First-principles data

Calculations on ordered CuAlSe0.5S0.5Te (space group C2) with DFT-r2SCAN yield a mean distance from Al to its 4 nearest neighbours of 2.486 Å.